Calculated properties

With DFT-r2SCAN, we obtain for Co1 Ga5 Sc1 (P4/mmm) a modulus of elasticity in shear of 60 GPa and an elastic modulus (E) of 151 GPa.
Calculations on MgTe (Fm-3m) with r2SCAN+rVV10 yield a modulus of elasticity in shear of 35.3 GPa, an elastic modulus (E) of 86.3 GPa, a ν of 0.22, a mass per unit volume of 4.85 g/cm3, a bulk modulus of 51.8 GPa and a universal anisotropic index of 0.00. As measured, MgTe (hexagonal, P63mc) has a density of 3.86 g/cm³.
With r2SCAN+rVV10, we obtain for Be4 Po1 Te3 (I-42m) a modulus of elasticity in shear of 41 GPa and an elastic modulus (E) of 99 GPa.
With r2SCAN+rVV10, we obtain for Cs2Zn3SnAs4 (C222) a modulus of elasticity in shear of 19.3 GPa, an elastic modulus (E) of 48.7 GPa, a ν of 0.26, a mass per unit volume of 5.49 g/cm3, a bulk modulus of 32.2 GPa and a universal anisotropic index of 0.65.
Calculations on Pd8 Y1 (I4/mmm) with DFT-r2SCAN yield a modulus of elasticity in shear of 48 GPa and an elastic modulus (E) of 130 GPa.
Calculations on C15 LuRh2 (Fd-3m) with DFT-r2SCAN yield a modulus of elasticity in shear of 74.3 GPa, an elastic modulus (E) of 196 GPa, a ν of 0.32, a mass per unit volume of 12.4 g/cm3, a bulk modulus of 179 GPa and a universal anisotropic index of 0.34.
Calculations on Ir2 Mo1 Rh1 (Ama2) with DFT-r2SCAN yield a modulus of elasticity in shear of 183 GPa, an elastic modulus (E) of 466 GPa, a ν of 0.27, a mass per unit volume of 17 g/cm3, a bulk modulus of 343 GPa and a universal anisotropic index of 0.09.
With DFT-r2SCAN, we obtain for Co1 Pt2 Zn1 (P4/mmm) a modulus of elasticity in shear of 86.5 GPa, a ν of 0.32, a mass per unit volume of 15.5 g/cm3, a bulk modulus of 210 GPa and a universal anisotropic index of 0.51.